[r²SCAN with spin–orbit coupling] monoclinic BaGeP2 (C2/c, #15): valence-band spin-splitting energy = 0.00 meV, valence-band spin-splitting constant = 0.00 eV Å, magnitude of the conduction-band spin splitting = 0.00 meV, conduction-band spin-splitting coefficient α = 0.00 eV Å
[r²SCAN with spin–orbit coupling] tetragonal Sr4CaO5 (I4/m, #87): valence-band spin-splitting energy = 0.00 meV, valence-band spin-splitting constant = 0.00 eV Å, magnitude of the conduction-band spin splitting = 0.00 meV, conduction-band spin-splitting coefficient α = 0.00 eV Å
[r²SCAN with spin–orbit coupling] monoclinic BiTa3O9 (P2_1/m, #11): valence-band spin-splitting energy = 0.00 meV, valence-band spin-splitting constant = 0.00 eV Å, magnitude of the conduction-band spin splitting = 0.00 meV, conduction-band spin-splitting coefficient α = 0.00 eV Å
[r²SCAN with spin–orbit coupling] orthorhombic BaZnO2 (Cmcm, #63): valence-band spin-splitting energy = 0.00 meV, valence-band spin-splitting constant = 0.00 eV Å, magnitude of the conduction-band spin splitting = 0.00 meV, conduction-band spin-splitting coefficient α = 0.00 eV Å
[r²SCAN with spin–orbit coupling] orthorhombic BaSc2Te4 (Pnma, #62): valence-band spin-splitting energy = 0.00 meV, valence-band spin-splitting constant = 0.00 eV Å, magnitude of the conduction-band spin splitting = 0.00 meV, conduction-band spin-splitting coefficient α = 0.00 eV Å
[r²SCAN with spin–orbit coupling] Rb3K3MgCl8 (R-3m): valence-band spin-splitting energy = 0.00 meV, valence-band spin-splitting constant = 0.00 eV Å, magnitude of the conduction-band spin splitting = 0.00 meV, conduction-band spin-splitting coefficient α = 0.00 eV Å
[r²SCAN with spin–orbit coupling] CsLiF2 (C2/c): valence-band spin-splitting energy = 0.00 meV, valence-band spin-splitting constant = 0.00 eV Å, magnitude of the conduction-band spin splitting = 0.00 meV, conduction-band spin-splitting coefficient α = 0.00 eV Å
[r²SCAN with spin–orbit coupling] K2LiLuSb2 (Ibam): valence-band spin-splitting energy = 0.00 meV, valence-band spin-splitting constant = 0.00 eV Å, magnitude of the conduction-band spin splitting = 0.00 meV, conduction-band spin-splitting coefficient α = 0.00 eV Å
[r²SCAN with spin–orbit coupling] orthorhombic BaSrSnSe4 (Ama2, #40): valence-band spin-splitting energy = 0.00 meV, magnitude of the conduction-band spin splitting = 0.00 meV
[r²SCAN with spin–orbit coupling] monoclinic Na2BiNpO6 (P2_1/c, #14): valence-band spin-splitting energy = 0.00 meV, valence-band spin-splitting constant = 0.00 eV Å, magnitude of the conduction-band spin splitting = 0.00 meV, conduction-band spin-splitting coefficient α = 0.00 eV Å
[r²SCAN with spin–orbit coupling] PbYIO6 (P-31c): valence-band spin-splitting energy = 0.00 meV, valence-band spin-splitting constant = 0.00 eV Å, magnitude of the conduction-band spin splitting = 0.00 meV, conduction-band spin-splitting coefficient α = 0.00 eV Å
[r²SCAN with spin–orbit coupling] monoclinic K3NaSn2O6 (C2/m, #12): valence-band spin-splitting energy = 0.00 meV, valence-band spin-splitting constant = 0.00 eV Å, magnitude of the conduction-band spin splitting = 0.00 meV, conduction-band spin-splitting coefficient α = 0.00 eV Å
[r²SCAN with spin–orbit coupling] monoclinic RbPbVO4 (P2_1/m, #11): valence-band spin-splitting energy = 0.00 meV, valence-band spin-splitting constant = 0.00 eV Å, magnitude of the conduction-band spin splitting = 0.00 meV, conduction-band spin-splitting coefficient α = 0.00 eV Å
[r²SCAN with spin–orbit coupling] rhombohedral La3YTi4O14 (R-3m, #166): valence-band spin-splitting energy = 0.00 meV, valence-band spin-splitting constant = 0.00 eV Å, magnitude of the conduction-band spin splitting = 0.00 meV, conduction-band spin-splitting coefficient α = 0.00 eV Å
[r²SCAN with spin–orbit coupling] Si (Cm): valence-band spin-splitting energy = 0.00 meV, magnitude of the conduction-band spin splitting = 0.00 meV
[r²SCAN with spin–orbit coupling] triclinic C14H18N6 (P-1, #2): valence-band spin-splitting energy = 0.00 meV, valence-band spin-splitting constant = 0.00 eV Å, magnitude of the conduction-band spin splitting = 0.00 meV, conduction-band spin-splitting coefficient α = 0.00 eV Å
[r²SCAN with spin–orbit coupling] orthorhombic In2(TeO3)3 (Pnma, #62): valence-band spin-splitting energy = 0.00 meV, valence-band spin-splitting constant = 0.00 eV Å, magnitude of the conduction-band spin splitting = 0.00 meV, conduction-band spin-splitting coefficient α = 0.00 eV Å
[r²SCAN with spin–orbit coupling] alpha-BaB2O4: valence-band spin-splitting energy = 0.00 meV, valence-band spin-splitting constant = 0.00 eV Å, magnitude of the conduction-band spin splitting = 0.00 meV, conduction-band spin-splitting coefficient α = 0.00 eV Å
[r²SCAN with spin–orbit coupling] triclinic C13H23N3O3 (P1, #1): valence-band spin-splitting energy = 2 meV, magnitude of the conduction-band spin splitting = 0.00 meV
[r²SCAN with spin–orbit coupling] monoclinic Li4InTaO6 (C2, #5): valence-band spin-splitting energy = 8 meV, magnitude of the conduction-band spin splitting = 7 meV, conduction-band spin-splitting coefficient α = 0.19 eV Å
[r²SCAN with spin–orbit coupling] orthorhombic CdSe (Pmmn, #59): valence-band spin-splitting energy = 0.00 meV, valence-band spin-splitting constant = 0.00 eV Å, magnitude of the conduction-band spin splitting = 0.00 meV, conduction-band spin-splitting coefficient α = 0.00 eV Å
[r²SCAN with spin–orbit coupling] Cs3NpO4(OH)2·3H2O (C2/c): valence-band spin-splitting energy = 0.00 meV, valence-band spin-splitting constant = 0.00 eV Å, magnitude of the conduction-band spin splitting = 0.00 meV, conduction-band spin-splitting coefficient α = 0.00 eV Å
[r²SCAN with spin–orbit coupling] orthorhombic La2GeTaN5 (Cmc2_1, #36): valence-band spin-splitting energy = 12 meV, magnitude of the conduction-band spin splitting = 0.00 meV, conduction-band spin-splitting coefficient α = 0.10 eV Å
[r²SCAN with spin–orbit coupling] tetragonal C4H12AuN (P4/nmm, #129): valence-band spin-splitting energy = 0.00 meV, valence-band spin-splitting constant = 0.00 eV Å, magnitude of the conduction-band spin splitting = 0.00 meV, conduction-band spin-splitting coefficient α = 0.00 eV Å
[r²SCAN with spin–orbit coupling] orthorhombic Fr2Se2 (Immm, #71): valence-band spin-splitting energy = 0.00 meV, valence-band spin-splitting constant = 0.00 eV Å, magnitude of the conduction-band spin splitting = 0.00 meV, conduction-band spin-splitting coefficient α = 0.00 eV Å
[r²SCAN with spin–orbit coupling] monoclinic Cs2CuCl3 (C2/c, #15): valence-band spin-splitting energy = 0.00 meV, valence-band spin-splitting constant = 0.00 eV Å, magnitude of the conduction-band spin splitting = 0.00 meV, conduction-band spin-splitting coefficient α = 0.00 eV Å
[r²SCAN with spin–orbit coupling] triclinic C11H17ClO3Pd (P-1, #2): valence-band spin-splitting energy = 0.00 meV, valence-band spin-splitting constant = 0.00 eV Å, magnitude of the conduction-band spin splitting = 0.00 meV, conduction-band spin-splitting coefficient α = 0.00 eV Å
[r²SCAN with spin–orbit coupling] tetragonal CsKBr2F2 (I4mm, #107): valence-band spin-splitting energy = 0.00 meV, magnitude of the conduction-band spin splitting = 0.00 meV
[r²SCAN with spin–orbit coupling] tetragonal Ba4SrO5 (I4/m, #87): valence-band spin-splitting energy = 0.00 meV, valence-band spin-splitting constant = 0.00 eV Å, magnitude of the conduction-band spin splitting = 0.00 meV, conduction-band spin-splitting coefficient α = 0.00 eV Å
[r²SCAN with spin–orbit coupling] monoclinic Ca2YPaSb4 (P2/m, #10): valence-band spin-splitting energy = 0.00 meV, valence-band spin-splitting constant = 0.00 eV Å, magnitude of the conduction-band spin splitting = 0.00 meV, conduction-band spin-splitting coefficient α = 0.00 eV Å
[r²SCAN with spin–orbit coupling] HfS3 (P21/m): valence-band spin-splitting energy = 0.00 meV, valence-band spin-splitting constant = 0.00 eV Å, magnitude of the conduction-band spin splitting = 0.00 meV, conduction-band spin-splitting coefficient α = 0.00 eV Å
[r²SCAN with spin–orbit coupling] LiBiB2O5 (C2/c): valence-band spin-splitting energy = 0.00 meV, valence-band spin-splitting constant = 0.00 eV Å, magnitude of the conduction-band spin splitting = 0.00 meV, conduction-band spin-splitting coefficient α = 0.00 eV Å